crystal & space group & method & remark & result \\
\hline
Zn4CdMgSe2Te4 & C222, No. 21 & DFT (PBEsol) & - & unit cell volume (24 atoms) 665.5 Å³ \\
Pd5Sr & P6/mmm, No. 191 & r2SCAN meta-GGA & - & unit cell volume (6 atoms) 111.4 Å³ \\
AlCuNiPd & I-4m2, No. 119 & DFT-LDA & - & unit cell volume 96.38 Å³; number of formula units Z 2 \\
CdCl2 & R-3m, No. 166 & rVV10 & - & unit cell volume (hexagonal axes) 227.3 Å³; number of formula units Z 3 \\
Ga3InAs3N & Pm, No. 6 & PET-OMat-S (machine-learned potential) & - & unit cell volume (Z = 1) 172.3 Å³ \\
Ge3PO4F3 & R3, No. 146 & r2SCAN meta-GGA & - & unit cell volume (hexagonal axes) 531.6 Å³; number of atoms in the cell 33; volume per atom 16.11 Å³ \\
GaIn4AsN4 & Cm & HSE06 hybrid DFT & - & unit cell volume (20 atoms) 330.7 Å³ \\
Sn4Si3GeO16 & Immm & DFT (PBEsol) & - & unit cell volume (48 atoms) 486.4 Å³ \\
AuKH2 & Immm, No. 71 & PET-OMAD-S (machine-learned potential) & - & unit cell volume 295.8 Å³; number of atoms in the cell 16 \\
Mg2Te3O8 & C2/c & r2SCAN meta-GGA & - & unit cell volume 759.7 Å³; number of formula units Z 4; volume per atom 14.61 Å³ \\
HgKRbSb & F-43m, No. 216 & DFT (PBEsol) & - & unit cell volume (Z = 4) 518.9 Å³ \\
InCdAgSe3 & Cm, No. 8 & DFT-LDA & - & unit cell volume 324.2 Å³; number of atoms in the cell 12; volume per atom 27.01 Å³ \\
Ga5Zn2Ag4 & C2/m, No. 12 & DFT (PBEsol) & - & unit cell volume (22 atoms) 358.7 Å³ \\
NaBa2O6 & P4_2/mnm, No. 136 & r2SCAN meta-GGA & - & unit cell volume 306.4 Å³; number of formula units Z 2 \\
Ni2YC2 & Fddd, No. 70 & BEEF-vdW & - & unit cell volume 469.0 Å³; number of atoms in the cell 40 \\
double perovskite TiMgLa2O6 & - & r2SCAN meta-GGA & - & unit cell volume 244.4 Å³; number of formula units Z 2; volume per atom 12.22 Å³ \\
B2PAs & P-4m2 & SOGGA11 & - & unit cell volume (Z = 1) 49.95 Å³ \\
Pd2CuF6 & P4_2/mnm, No. 136 & r2SCAN meta-GGA & - & unit cell volume (18 atoms) 234.0 Å³ \\
CsCl-type AuLu & - & r2SCAN meta-GGA & - & unit cell volume 43.18 Å³; number of atoms in the cell 2 \\
BiIn & P4_2/mnm, No. 136 & mBEEF & - & unit cell volume 323.4 Å³; number of formula units Z 4; volume per atom 40.43 Å³ \\
Na3MoO3F3 & R3 & HSE06 hybrid DFT & - & unit cell volume (hexagonal axes, Z = 3) 403.1 Å³ \\
GeSiO4 & Pc, No. 7 & rigid-ion Morse (force field) & doubtful & unit cell volume 218.3 Å³; number of formula units Z 2 \\
ZrSeS & C2/m, No. 12 & r²SCAN+rVV10 & - & unit cell volume 1074 Å³; number of atoms in the cell 36; volume per atom 29.82 Å³ \\
fcc Ti & - & MACE-MPA-0 (machine-learned potential) & - & unit cell volume 69.56 Å³; number of atoms in the cell 4 \\